Computed values

Formula  Space group  System  Theory  Mean nearest-neighbour (NN) distance of bismuth for a coordination number of 3 [Å]  Mean nearest-neighbour (NN) distance of antimony for a coordination number of 3 [Å]
Cs3RbSn4Bi2Sb2  #8  1 + 1 superlattice  r2SCAN  3.001  2.960